First-principles data

Task: estimate the r2SCAN result for Zr2RuSi2 in P4/mbm.
Answer: shear modulus 90.6 GPa, Young's modulus 232 GPa, Poisson ratio 0.28, density 6.78 g/cm³, hydrostatic bulk modulus 177 GPa and universal anisotropy index 1.0

Q: What does r2SCAN give for Mg2GaSbN4 in Pmn21, orthorhombic?
A: The electrons per atom (filled shells, Sb 5p) is 1.4, the band centre from the valence band top (filled shells, Sb 5p) is -3.73 eV, the electrons per atom (filled shells, N 2p) is 4.6 and the band centre from the valence band top (filled shells, N 2p) is -2.09 eV.